First-principles data

CuInAsCl [R3m]; LDA; volume of the unit cell (hexagonal axes): 229.3 Å³; number of formula units Z: 3
Sn3W(PO4)6 [R3, No. 146]; r2SCAN; volume of the unit cell (hexagonal axes): 1407 Å³; number of formula units Z: 3; volume per atom: 13.79 Å³
Fe5Ni6Ga intermetallic [C2/m, No. 12]; PET-OMat-S (machine-learned potential); volume of the unit cell (Z = 2): 273.3 Å³; volume per atom: 11.39 Å³
tantalum titanium silicide (TaTi3Si4) [Pmm2, No. 25]; r2SCAN; volume of the unit cell: 120.4 Å³; number of formula units Z: 1
Ti6Nb3Fe2Co intermetallic [Cmmm, No. 65]; PET-OMat-S (machine-learned potential); volume of the unit cell (24 atoms): 368.5 Å³; volume per atom: 15.35 Å³
zinc gallium hafnium sulfide (ZnGa2HfS6) [C2/m, No. 12]; r2SCAN+rVV10; volume of the unit cell: 867.2 Å³; number of formula units Z: 4; volume per atom: 21.68 Å³
CeCu2Ge2 [I4/mmm]; MACE-MPA-0 (machine-learned potential); volume of the unit cell (10 atoms): 176.7 Å³
CaMgLaWO6 [Cm, No. 8]; PBEsol; volume of the unit cell (20 atoms): 265.1 Å³; volume per atom: 13.26 Å³
rock-salt CaSe [Fm-3m]; LDA; volume of the unit cell (8 atoms): 194.7 Å³
tungsten carbide (WC) [F-43m, No. 216]; r2SCAN; volume of the unit cell: 102.1 Å³; number of atoms in the cell: 8
Li2BaAsP [I4mm, No. 107]; vdW-DF-C09; volume of the unit cell (Z = 2): 206.8 Å³
HfV6Ge6 [P6/mmm]; PET-MAD-S 1.6 (machine-learned potential); volume of the unit cell: 194.8 Å³; number of atoms in the cell: 13